Calculations on yellow-phase rubidium tin triiodide with r²SCAN+rVV10 yield a formation energy from the elements of -1.01 eV atom⁻¹.
With r²SCAN+rVV10, we obtain for SrSb2SeF in I4/mmm a formation energy from the elements of -1.79 eV atom⁻¹.